Compound; Symmetry; Functional; Result
pyrochlore samarium dititanate; -; DFT (r2SCAN); "unit cell volume (Z = 8) 1071 Å³; volume per atom 12.17 Å³"
As2SSc3; P-3m1; DFT-PBEsol; "unit cell volume 113.4 Å³; number of formula units Z 1"
Nb2Ru3Y; P4/mmm; DFT-PBEsol; "unit cell volume 100.4 Å³; number of formula units Z 1"
Mg2CdO3; Immm; optB88-vdW; unit cell volume (Z = 2) 133.4 Å³